orthorhombic AgRbCsSb [Ama2] | r2SCAN+rVV10 | V_zz(Cs) -4.84 ×10²¹ V/m² | Cs quadrupolar asymmetry parameter η_Q 0.21 | size of the Cs NMR quadrupolar coupling C_Q 0.401 MHz | highest zero-field quadrupole resonance frequency of the Cs nuclei 0.086 MHz | V_zz(Rb) -2.21 ×10²¹ V/m² | Rb quadrupolar asymmetry parameter η_Q 0.25
Mg2La [Fd-3m] | PBEsol+SOC (remark: doubtful) | density of electronic states g(E) within roughly 0.2 eV on either side of the Fermi level 0.970 states/eV per atom
tetragonal AlMg3Ca4 [P4/mmm] | r²SCAN | compression modulus 29 GPa
K2NiF4-type CoLaSrO4 [I4mm], temp. 300 K | r2SCAN+U | lattice contribution to the thermal conductivity parallel to a 7.8 W/m·K | LTC along the b-axis 7.8 W/m·K | lattice thermal conductivity κ_l in the c direction 6.4 W/m·K
ε-dititanium nitride | SG4 | density of electronic states g(E) within roughly 0.2 eV on either side of the Fermi level 0.476 states/eV per atom
Sn2O3 [R-3] | r2SCAN and r2SCAN+rVV10 | static ε_r 9.2
rhombohedral ScFeF6 [R-3] | r2SCAN+U | mean net atomic charge of Fe from Bader analysis 2.19 e | mean net atomic charge of Sc from Bader analysis 2.29 e | mean net atomic charge of F from Bader analysis -0.75 e
monoclinic H2CuSe2O6 [P2_1/c], bismuth replacing copper (Bi(Cu)), 1 of 4 replaced | r²SCAN (remark: not the ground state) | total spin magnetic moment of the cell 2 Bohr magnetons | max. atomic spin moment m_s 0.531 Bohr magnetons
Ba2Ti3Ir4O18 [P21/c] | r²SCAN | V_zz(Ba) 5.83 ×10²¹ V/m² | Ba quadrupolar asymmetry parameter η_Q 0.24 | size of the Ba NMR quadrupolar coupling C_Q 33.3 MHz | highest zero-field quadrupole resonance frequency of the Ba nuclei 16.8 MHz
rhombohedral Sn4CdS5 [R-3m] | r²SCAN (remark: doubtful: differences from other cells or methods may come from unequal k-meshes, smearings or other settings) | frequency of the lowest Γ-point optical mode (negative values denote imaginary frequencies) -36.91 cm⁻¹
monoclinic HfTh2Ca3P6 [C2/m] | r²SCAN | electron effective mass for density of states calculations 0.61 m_0 | N_c at 300 K 1.2e+19 cm^-3 | splitting between the lowest and second-lowest conduction bands 0.61 eV | hole eff. mass 0.47 m_0 | effective hole mass for density of states calculations 0.72 m_0 | 300 K effective density of valence-band states N_V 1.5e+19 cm^-3
monoclinic KCs2HS2O8 [C2/m] | HSE06 | computed E_g^dir 7.132 eV
orthorhombic Rh2BaGe4S6 [Pbca] | r²SCAN | V_zz(Ba) -3.37 ×10²¹ V/m² | Ba quadrupolar asymmetry parameter η_Q 0.36 | size of the Ba NMR quadrupolar coupling C_Q 19.2 MHz | highest zero-field quadrupole resonance frequency of the Ba nuclei 9.83 MHz | V_zz(Rh) 2.75 ×10²¹ V/m² | Rh quadrupolar asymmetry parameter η_Q 0.89
monoclinic Zn2Cd4Se5Te [Cm] | GGA-PBEsol (remark: doubtful) | average high-frequency dielectric constant 7.953 | isotropically averaged refractive index n(λ → ∞) 2.820
Ca6TiO8 [Fm-3m] | r²SCAN | G 78 GPa | elastic modulus (E) 190 GPa
rhombohedral ordered HgS0.4Se0.2Te0.4 [R3m] | GGA-PBEsol | ΔH_f -0.15 eV per atom
monoclinic RbHTeOF4 [C2/c] | r²SCAN | compression modulus 19 GPa
Y3Ni3Cd2N2 [R-3m] | r²SCAN | V/N 16.7 Å^3/atom
monoclinic Zr4N5 [C2/m] | r²SCAN | G 123 GPa | elastic modulus (E) 311 GPa
tetragonal SnPbTe2 [P4/mmm], Sn 3d5/2 level | HSE06 | VBM-referenced binding energy (BE) 483.33 eV
orthorhombic In2RhLa5 [Pbam] | r²SCAN | imaginary part of the dielectric constant due to interband transitions at 0.5 eV 72 | imaginary part of the dielectric constant due to interband transitions at 0.75 eV 50 | imaginary part of the dielectric constant due to interband transitions at 1 eV 33 | imaginary part of the dielectric constant due to interband transitions at 1.25 eV 28 | imaginary part of the dielectric constant due to interband transitions at 1.5 eV 21 | imaginary part of the dielectric constant due to interband transitions at 2 eV 18
monoclinic CrAuS4 [P2/m] | r²SCAN | V/N 19.5 Å^3/atom
PbSn2ZnS4 [Cm], +3% biaxial strain in the (100) plane | r²SCAN (remark: without LO-TO splitting) | maximum zone-center phonon frequency (no LO-TO splitting) 319 cm⁻¹
Ba2Fe2N3 [Cmce], (010) surface, ending in half a plane of N over Ba | r²SCAN | vacuum work function 2.65 eV